Zn2YLaAs2O2 (P4mm) | DFT (r2SCAN) | energy above hull (E_hull) 10 meV atom⁻¹ | cohesive energy 4.85 eV per atom | density 6.19 g cm⁻³